First-principles data

Task: estimate the DFT-r2SCAN result for orthorhombic EuMnOSe (Cmc2$_{1}$).
Answer: density-of-states mass of conduction electrons 2.8 m_e, conduction-band effective DOS at room temperature 1.2e+20 cm^-3, separation between the lowest conduction band and the next one of the same spin 0.01 eV, hole effective mass m$_{p}$* 39 m_e, DOS effective mass m*$_{DOS}$ (holes) 25 m_e and 300 K effective density of valence-band states N$_{V}$ 3.2e+21 cm^-3

Q: What does r2SCAN+rVV10 give for triclinic C$_{8}$H$_{14}$AgNO$_{5}$S (P$\bar{1}$)?
A: The density-of-states mass of conduction electrons is 6.5 m_e, the conduction-band effective DOS at room temperature is 4.2e+20 cm^-3, the splitting between the lowest and second-lowest conduction bands is 0.03 eV, the hole effective mass m$_{p}$* is 2.7 m_e, the DOS effective mass m*$_{DOS}$ (holes) is 3.8 m_e and the 300 K effective density of valence-band states N$_{V}$ is 1.8e+20 cm^-3.

Task: estimate the DFT-r2SCAN result for monoclinic La$_{2}$CdB$_{10}$O$_{19}$ (C2).
Answer: density-of-states mass of conduction electrons 10 m_e, conduction-band effective DOS at room temperature 8.1e+20 cm^-3, splitting between the lowest and second-lowest conduction bands 0.01 eV, hole effective mass m$_{p}$* 18 m_e, DOS effective mass m*$_{DOS}$ (holes) 14 m_e and 300 K effective density of valence-band states N$_{V}$ 1.3e+21 cm^-3

Q: What does r2SCAN+rVV10 give for monoclinic InTcI$_{6}$ (C2/m)?
A: The density-of-states mass of conduction electrons is 2.3 m_e, the conduction-band effective DOS at room temperature is 8.9e+19 cm^-3, the separation between the lowest conduction band and the next one of the same spin is 0.00 eV, the hole effective mass m$_{p}$* is 2.8 m_e, the DOS effective mass m*$_{DOS}$ (holes) is 4.9 m_e and the 300 K effective density of valence-band states N$_{V}$ is 2.7e+20 cm^-3.